Calculated properties

* AgInGeTe4 (space group I-4), Mg on In's site: HSE06 hybrid DFT acceptor ionization energy (0/-1) 0.03 eV, (0/-1) thermodynamic transition level below the conduction band edge 1.32 eV
* wurtzite AlN (space group P63mc), Ga on Al's site next to Sc on Al's site: HSE06 hybrid DFT (remark: at or just beyond a band edge in HSE06) acceptor ionization energy (0/-1) 5.73 eV, (0/-1) thermodynamic transition level below the conduction band edge -0.13 eV